{"compound": "rhombohedral MgCoF6", "space_group": "R-3, No. 148", "system": "at a temperature of 600 K", "method": "r2SCAN+U", "lattice thermal conductivity (a) [W/(m K)]": 3.7, "lattice thermal conductivity (b) [W/(m K)]": 3.7, "lattice thermal conductivity (c) [W/(m K)]": 4.9}
{"compound": "trigonal K6O2S", "space_group": "P-31m, No. 162", "method": "SevenNet-l3i5 (machine-learned potential)", "bulk modulus [GPa]": 24}
{"compound": "monoclinic GeSiS3", "space_group": "P21/c, No. 14", "system": "S_Si center", "method": "HSE", "remark": "further charges may be stable", "transition level above valence band (-2/-3) [eV]": 2.64, "transition level below conduction band (-2/-3) [eV]": 0.26}
{"compound": "rhombohedral Y2BiSb", "space_group": "R-3m, No. 166", "method": "r²SCAN", "density [g/cm³]": 6.87, "energy above competing phases [meV/atom]": 1, "cohesive energy [eV/atom]": 4.53, "states at Fermi level [per eV per atom]": 0.11}
{"compound": "trigonal Ba3ScBi2O9", "space_group": "P-3m1, No. 164", "system": "In_Bi center, on 1 of 4 sublattice sites", "method": "LDA", "remark": "doubtful: the average over energy may be far from the value at the Fermi level itself, and can even change the other way", "density of states within about 0.4 eV of the Fermi level [states/eV per atom]": 0.226}
{"compound": "rhombohedral MgMn2Zn4O7", "space_group": "R3m, No. 160", "system": "fixed MgCd2Zn4O7 cell", "method": "r²SCAN", "net moment [μB/atom]": 0.71}
{"compound": "orthorhombic ordered In0.2Ga0.8", "space_group": "Imma, No. 74", "method": "r²SCAN", "energy of formation [eV/atom]": 0.14}
{"compound": "monoclinic Rb3La2NdO6", "space_group": "C2/m, No. 12", "method": "HSE", "remark": "4f levels left out", "calculated band gap [eV]": 4.84}
{"compound": "cubic AlN", "space_group": "Fm-3m, No. 225", "system": "Al_N center, under the most favorable growth conditions for the defect", "method": "r2SCAN with HSE06 band edges", "remark": "further charges may be stable", "formation energy with Fermi level in mid gap [eV]": 13.08}
{"compound": "tetragonal AgTa2O6", "space_group": "P4/mmm, No. 123", "method": "r²SCAN", "wavelength (dip in reflectance) [nm]": 690, "reflectance (dip in reflectance) [%]": 10}
{"compound": "rhombohedral K3La3USe8", "space_group": "R-3m, No. 166", "method": "r2SCAN+rVV10", "quadrupole coupling size (La) [MHz]": 28.0, "highest NQR line (La) [MHz]": 5.96}
{"compound": "monoclinic Rb2Na2OsO6", "space_group": "C2/m, No. 12", "method": "r²SCAN", "energy of formation [eV/atom]": -1.51}
{"compound": "orthorhombic Mo2BC", "space_group": "Cmcm, No. 63", "method": "r²SCAN", "highest phonon frequency [cm-1]": 779, "mean phonon frequency [cm-1]": 390, "Debye temperature of the mean phonon frequency [K]": 748, "widest phonon gap [cm-1]": 56, "zero point energy [meV/atom]": 72.5, "isochoric specific heat at 298 K [J/(g K)]": 0.339, "experiment": "Debye temperature = 529 K (orthorhombic, polycrystal, calorimetric, computed per mole of Mo atoms, not per all atoms)"}
{"compound": "monoclinic C6H5Cu2N5", "space_group": "P21/c, No. 14", "system": "P_N center, Wyckoff 4e, x = 0.36, y = 0.67, z = 0.88, equilibrated with the competing phases the compound would decompose into", "method": "r2SCAN+rVV10 with HSE06 band edges", "formation energy with Fermi level in mid gap [eV]": 1.94}
{"compound": "monoclinic K3MnPu2Se6", "space_group": "C2/m, No. 12", "method": "r2SCAN+rVV10", "mean Bader charge (K) [e]": 0.79, "mean Bader charge (Mn) [e]": 1.22, "mean Bader charge (Pu) [e]": 1.79, "mean Bader charge (Se) [e]": -1.20}
{"compound": "Sc4IrPt5", "space_group": "C2/m", "method": "r²SCAN", "electrons per atom (filled shells, Sc 3d)": 1.8, "band centre from the Fermi level (filled shells, Sc 3d) [eV]": -3.09, "electrons per atom (filled shells, Ir 5d)": 8.1, "band centre from the Fermi level (filled shells, Ir 5d) [eV]": -2.62, "electrons per atom (filled shells, Pt 5d)": 9.0, "band centre from the Fermi level (filled shells, Pt 5d) [eV]": -3.57}
{"compound": "C48H26S2", "space_group": "C2", "method": "r2SCAN+SOC", "valence spin splitting [meV]": 0.00, "conduction spin splitting [meV]": 0.00}
{"compound": "tetragonal In2GeTe", "space_group": "I-42d, No. 122", "method": "r2SCAN+rVV10", "electrons per atom (filled shells, In 5s)": 1.1, "band centre from the valence band top (filled shells, In 5s) [eV]": -5.57, "electrons per atom (filled shells, In 5p)": 1.7, "electrons per atom (filled shells, Ge 4s)": 1.3, "band centre from the valence band top (filled shells, Ge 4s) [eV]": -8.33, "electrons per atom (filled shells, Ge 4p)": 3.0}
{"compound": "tetragonal Sc3Ru2Pt", "space_group": "P4/mmm, No. 123", "system": "(101) face, 12.2 Å thick film", "method": "HSEsol", "calculated band gap [eV]": 0.00}
{"compound": "hexagonal Ni3GeB", "space_group": "P63/mmc, No. 194", "method": "r²SCAN", "bulk modulus [GPa]": 204}
{"compound": "tetragonal ScZrTaO6", "space_group": "P42nm, No. 102", "method": "r²SCAN", "mean Bader basin volume (Sc) [Å³]": 8.4, "mean Bader basin volume (Zr) [Å³]": 10.1, "mean Bader basin volume (Ta) [Å³]": 9.0, "mean Bader basin volume (O) [Å³]": 13.7}
{"compound": "Ga2TeS2", "space_group": "Cc", "system": "interstitial H, in the growth that favours it most", "method": "r2SCAN+rVV10 with HSE06 band edges", "formation energy with Fermi level in mid gap [eV]": 1.12}
{"compound": "PdHfSe2", "space_group": "P21/c", "method": "r2SCAN+rVV10", "volume [Å³/atom]": 23.2}
{"compound": "hexagonal Ba2Mg2As2O", "space_group": "P63/mmc, No. 194", "system": "at a temperature of 300 K", "method": "r2SCAN+rVV10", "frequency below which heat is carried (50%) [cm-1]": 54, "frequency below which heat is carried (90%) [cm-1]": 123}
{"compound": "AuGeAs", "space_group": "P3m1", "method": "PET-OMat-S (machine-learned potential)", "remark": "doubtful: it relaxed to a cell whose proportions differ from the given one's by over 8%", "lowest optical phonon at the zone centre (negative if imaginary) [cm⁻¹]": 107.1}
{"compound": "tetragonal CoNi6Al", "space_group": "P4/mmm, No. 123", "method": "r²SCAN", "log moment slope with log volume": 0.63, "hydrostatic bulk modulus [GPa]": 208}
{"compound": "InAlGaP2Sb", "space_group": "Cm", "method": "r²SCAN", "mean distance from Ga to its 4 nearest neighbours [Å]": 2.493, "mean distance from Al to its 4 nearest neighbours [Å]": 2.495}
{"compound": "La3CuGeSe7", "space_group": "P63", "method": "r2SCAN+rVV10", "rms displacement along one axis at 298 K (La) [Å]": 0.091, "rms displacement along one axis at 298 K (Cu) [Å]": 0.126, "rms displacement along one axis at 298 K (Ge) [Å]": 0.091, "rms displacement along one axis at 298 K (Se) [Å]": 0.095}
{"compound": "tetragonal ScZr2TiBi2", "space_group": "I4mm, No. 107", "method": "r²SCAN", "calculated band gap with spin-orbit coupling [eV]": 0.00}
{"compound": "orthorhombic SrCu", "space_group": "Pnma, No. 62", "method": "r²SCAN", "mean Bader charge (Sr) [e]": 1.21, "mean Bader charge (Cu) [e]": -1.21}
{"compound": "tetragonal Ca3SnO5", "space_group": "I4/mcm, No. 140", "method": "GGA-PBEsol", "mean electron mass [m_e]": 0.37}
{"compound": "tetragonal Ba2Pd4BiAs3", "space_group": "P-4m2, No. 115", "method": "r²SCAN", "permittivity at 633 nm (ε1)": -5.5, "permittivity at 633 nm (ε2)": 7.1}